DFT results

Cu4LiI5 (R-3m) was studied in HSE06 hybrid DFT, where its computed direct gap Eg,dir equals 1.598 eV.

Within HSE06 hybrid DFT, Ga3AlPSb3 (Cm) (+1% biaxial strain in the (010) plane) is found to have a computed direct gap Eg,dir of 0.660 eV.

AlSBr (P3m1, no. 156) was studied in HSE06+D3, where its computed direct gap Eg,dir equals 3.662 eV and its E − E(P21/m) equals 23.76 meV atom⁻¹.

Within r2SCAN50, Sr2SnI6 (C2/m, no. 12) (+3% biaxial strain parallel to (001)) is found to have a computed direct gap Eg,dir of 5.273 eV.

silver cyanide (AgCN) (R3m, no. 160) was studied in GW (G₀W₀@PBEsol), where its computed direct gap Eg,dir equals 5.986 eV.

Kr (Fm-3m) was studied in HSE03, where its computed direct gap Eg,dir equals 8.367 eV. When Kr (solid, Fm-3m) is measured, the band gap is 11.6 eV (single crystal).

C34H44 (P-1, no. 2) was studied in HISS, where its computed direct gap Eg,dir equals 2.338 eV.

Within HSE06 hybrid DFT, CsTaAs2O8 (C2/m, no. 12) is found to have a computed direct gap Eg,dir of 5.065 eV.

CsBiTe2 (R3m, no. 160) was studied in B3PW91, where its computed direct gap Eg,dir equals 2.275 eV.

Sr3Zn3SeTeS4 (C2, no. 5) was studied in r2SCAN meta-GGA, where its computed direct gap Eg,dir equals 1.668 eV.

Ca2ZnSeO6 (R-3, no. 148) was studied in r2SCAN meta-GGA, where its computed direct gap Eg,dir equals 2.130 eV.

Within DFT (PBEsol), MgZn3Se3Te (P3m1, no. 156) is found to have a computed direct gap Eg,dir of 0.545 eV.